DFT results

GdCuSi [No. 194] by DFT-r2SCAN => modulus of rigidity (G) 45.3 GPa
CsTlPo₂ [No. 140] by r²SCAN+rVV10 => modulus of rigidity (G) 8.3 GPa, E-modulus 21.4 GPa
LiTi3N4 [C2/m] by DFT-r2SCAN => modulus of rigidity (G) 186 GPa, E-modulus 444 GPa
LaZnPb [No. 194] by DFT-r2SCAN => modulus of rigidity (G) 40 GPa, E-modulus 97 GPa
Ti₅MoCu₂ [No. 139] by DFT-PBE => modulus of rigidity (G) 37 GPa, E-modulus 102 GPa
SrVMnB₆ [No. 44] by DFT-r2SCAN => modulus of rigidity (G) 166 GPa, E-modulus 381 GPa
ordered Hf₀.₇₅Zr₀.₂₅ [No. 160] by DFT-r2SCAN => modulus of rigidity (G) 48 GPa, E-modulus 126 GPa
YbCoC2 [Amm2] by DFT-r2SCAN => modulus of rigidity (G) 96.8 GPa, E-modulus 240 GPa
pyrochlore sodium antimonate by DFT-r2SCAN => modulus of rigidity (G) 83 GPa, E-modulus 204 GPa
LaTe₂ (lanthanum ditelluride) [No. 129] by DFT-r2SCAN => modulus of rigidity (G) 26.5 GPa, E-modulus 69 GPa
Ca2ZnN2 [I4/mmm] by r²SCAN+rVV10 => modulus of rigidity (G) 50 GPa, E-modulus 126 GPa
AlOCl (aluminum oxychloride) [No. 59] by r²SCAN+rVV10 => modulus of rigidity (G) 38 GPa, E-modulus 93 GPa